| crystal | space group | case | functional | remark | result |
|---|---|---|---|---|---|
| Yb-Pb compound YbPb3 | Pm-3m | - | r2SCAN | - | bulk modulus 47 GPa |
| Rb2CeSm2Se6 (rubidium cerium samarium selenide) | C2/m | - | r2SCAN+rVV10 | 4f levels left out | energy above hull 39 meV/atom; density 4.85 g/cm³ |
| Ag3ScCl6 (silver scandium chloride) | R-3 | - | HSE06 | - | energy of formation -1.28 eV/atom |
| Sr-Ru-Ni compound SrRuNi | Imma | - | LDA | doubtful: it includes the strain energy of another functional's geometry | energy of formation 0.16 eV/atom |
| C18H12ClN2O2Rh | P-1 | - | r2SCAN+rVV10 | - | electron mass (at 15° from the normal to the ac plane) 2.0 m_e; electron mass (at 14° from a) 10 m_e; electron mass (at 5° from the normal to the ab plane) 41 m_e |
| La6CrO12 (lanthanum chromium oxide) | R-3 | - | r2SCAN | - | electron density of states mass 18 m_e; effective density of conduction states at 300 K 1.9e+21 per cm³; distance to the next conduction band 0.00 eV; hole mass 5.1 m_e; hole density of states mass 10 m_e; effective density of valence states at 300 K 8.1e+20 per cm³ |
| FrMnBr2Cl | Cmcm | - | r2SCAN | not the ground state; doubtful | hole mass (harmonic mean over directions) 1.232 m_e |
| Ca3Ni8Au | R3m | - | r2SCAN | - | plasma frequency 2.50 eV; rms Fermi velocity 2.16 ×10⁵ m/s; resistivity times mean free path 20.5 ×10⁻¹⁶ Ω m²; lowest plasma frequency 2.06 eV; highest plasma frequency 2.70 eV; resistivity times mean free path along best axis 18.2 ×10⁻¹⁶ Ω m² |
| Sr-Hg compound SrHg3 | P63/mmc | - | r2SCAN | - | nearest neighbours (Hg–Hg) 3.18 Å; nearest neighbours (Sr–Hg) 3.36 Å |
| BaTe2O6 | Cmcm | at 300 K | r2SCAN | - | median speed (heat carriers along the best direction) 1.7 km/s; median lifetime (heat carriers along the best direction) 1.4 ps |
| NbSnS2Se2 | P-3m1 | -2.4% biaxial strain in the (0001) plane | r2SCAN+D3(BJ) | - | lattice constant a 3.497 Å; lattice constant c 12.30 Å; density 5.528 g/cm³; mean distance to the nearest neighbour 2.563 Å; shortest distance from Nb to its first shell of neighbours 2.599 Å; longest distance from Nb to its first shell of neighbours 2.599 Å |
| Mg-Zr-Fe compound Mg3ZrFe8 | R3m | - | r2SCAN | - | mean Bader basin volume (Mg) 5.9 Å³; mean Bader basin volume (Zr) 15.3 Å³; mean Bader basin volume (Fe) 17.6 Å³ |